Ca2Ni3Zn2 (C2/m) by r2SCAN meta-GGA -> plasma frequency 3.87 eV, rms Fermi velocity 4.34 ×10⁵ m/s, resistivity times mean free path 15.2 ×10⁻¹⁶ Ω m², lowest plasma frequency 3.27 eV, highest plasma frequency 4.16 eV, resistivity times mean free path along best axis 13.5 ×10⁻¹⁶ Ω m²
VMnCAs (P-3m1, #164) by r2SCAN meta-GGA -> electrons per atom (filled shells, V 3d) 3.9, band centre from the Fermi level (filled shells, V 3d) -2.78 eV, electrons per atom (filled shells, Mn 3d) 5.6, band centre from the Fermi level (filled shells, Mn 3d) -3.08 eV, electrons per atom (filled shells, C 2p) 3.4, band centre from the Fermi level (filled shells, C 2p) -4.44 eV
ZrPd2O6 (P-31m, #162), ε_[1-100] = +0.5%, uniaxial by DFT (PBEsol) (remark: doubtful) -> mean electronic relative permittivity 10.16, long-wavelength refractive index (mean over directions) 3.188
La2Ir2Ga (C2/c) by r2SCAN meta-GGA -> electrons per atom (filled shells, La 5d) 2.1, band centre from the Fermi level (filled shells, La 5d) -2.70 eV, electrons per atom (filled shells, La 4f) 0.2, band centre from the Fermi level (filled shells, La 4f) -2.04 eV, electrons per atom (filled shells, Ir 5d) 8.0, band centre from the Fermi level (filled shells, Ir 5d) -2.59 eV